Crystal & Space group & Functional & Result \\
\hline
GaZr$_{2}$N & No. 194 & r2SCAN & cell volume V (8 atoms) 128.8 Å³ \\
WAlN$_{2}$ & No. 187 & r2SCAN & cell volume V 114.6 Å³; number of formula units Z 3 \\
RhKSeS & No. 12 & r2SCAN & cell volume V 345.5 Å³; number of atoms in the cell 16 \\
Sc$_{4}$N$_{2}$Se$_{3}$ & No. 12 & HSE06 & cell volume V (Z = 2) 342.1 Å³; volume per atom 19.00 Å³ \\
RhIrBaO$_{6}$ & No. 162 & SevenNet-l3i5 (machine-learned potential) & cell volume V (18 atoms) 277.0 Å³; volume per atom 15.39 Å³ \\
LiAlSe2 & R-3m & LDA & cell volume V (hexagonal axes) 214.5 Å³; number of atoms in the cell 12; volume per atom 17.88 Å³ \\
Nb$_{2}$RuZrN$_{4}$ & No. 187 & PET-OMAD-S (machine-learned potential) & cell volume V 84.73 Å³; number of atoms in the cell 8 \\
cubic lanthanum dihydride & - & PBEsol & cell volume V 175.2 Å³; number of atoms in the cell 12 \\
beta-MgMoO4 & C2/m & PBE & cell volume V 667.2 Å³; number of formula units Z 8 \\
Zn$_{3}$CdO$_{4}$ & No. 6 & r2SCAN & cell volume V 103.4 Å³; number of formula units Z 1; volume per atom 12.92 Å³ \\
NiFe$_{3}$B$_{2}$ & No. 42 & MACE-MPA-0 (machine-learned potential) & cell volume V 215.2 Å³; number of atoms in the cell 24; volume per atom 8.966 Å³ \\
Cu$_{4}$Zn$_{2}$Ni & No. 160 & PBEsol & cell volume V (hexagonal axes, 21 atoms) 247.2 Å³ \\
silver (Ag) & - & EAM (force field) & cell volume V (4 atoms) 68.40 Å³; volume per atom 17.10 Å³ \\
Ca$_{2}$SrBaO$_{2}$S$_{2}$ & No. 156 & HSE06 & cell volume V 196.9 Å³; number of formula units Z 1 \\
AlRu$_{3}$Ti$_{2}$ & No. 123 & HISS & cell volume V (6 atoms) 82.47 Å³ \\
BaFCl & P4/nmm & PET-OMAD-S+D3(BJ) (machine-learned potential) & cell volume V (Z = 2) 131.7 Å³ \\